With r²SCAN, we obtain for PbSb2O6 in P-31m an E_hull of 0.0 meV/atom, a cohesive energy per atom of 4.32 eV per atom, a calculated density of 6.85 g/cm³ and a formation energy E_f calculated with spin–orbit coupling (SOC) of -1.502 eV per atom.
Calculations on the neutral Pb self-interstitial (Pb_i) in SrCaPb2Te4 in P2/m, #10 (32-atom simulation cell) with r²SCAN yield a greatest distance moved by any host atom of 1.441 Å.
With r²SCAN, we obtain for LaCo2B6 in Immm a single-crystal elastic constant C44 of 192 GPa, a single-crystal elastic constant C55 of 151 GPa and a single-crystal elastic constant C66 of 172 GPa.
With r²SCAN+rVV10, we obtain for K2GeSe3 in C2/m, #12 an energy offset between the first and second valence bands of 0.00 eV.